[r2SCAN] VPt6Sb [P4/mmm]: shortest Pt–Pt distance = 2.75 Å, dNN(V–Pt) = 2.75 Å, dNN(Pt–Sb) = 2.80 Å
[r2SCAN] CaSeO3 [P21/c]: dNN(Se–O) = 1.69 Å, dNN(Ca–O) = 2.37 Å
[r2SCAN] YHfRh [C2/m]: dNN(Hf–Rh) = 2.61 Å, dNN(Y–Rh) = 2.94 Å
[r2SCAN] Ni2MnSi [I-4m2]: dNN(Ni–Mn) = 2.50 Å, dNN(Ni–Si) = 2.50 Å
[r2SCAN] Y6BiS4 [Cmcm]: dNN(Y–S) = 2.69 Å, dNN(Y–Bi) = 3.10 Å
[r2SCAN] Mn2Hg5 [P4/mbm]: dNN(Mn–Hg) = 2.92 Å
[r2SCAN] K2YbP4O12 [I-4]: dNN(P–O) = 1.48 Å, dNN(Yb–O) = 2.39 Å, dNN(K–O) = 2.74 Å
[r2SCAN] Y2NiAg3 [Pmm2]: dNN(Ni–Ag) = 2.57 Å, shortest Ag–Ag distance = 2.69 Å, dNN(Y–Ni) = 2.89 Å, dNN(Y–Ag) = 2.97 Å
[r2SCAN] PdIn5S8 [F-43m]: dNN(Pd–S) = 2.41 Å, dNN(In–S) = 2.51 Å
[r2SCAN] La2RuSn2 [C2/m]: dNN(Ru–Sn) = 2.65 Å, dNN(La–Ru) = 3.18 Å, dNN(La–Sn) = 3.22 Å
[r2SCAN+rVV10] TlCu2Br8 [P-1]: dNN(Cu–Br) = 2.37 Å, dNN(Tl–Br) = 2.75 Å
[r2SCAN+rVV10] SrEuI4 [P2/m]: dNN(Eu–I) = 3.24 Å, dNN(Sr–I) = 3.27 Å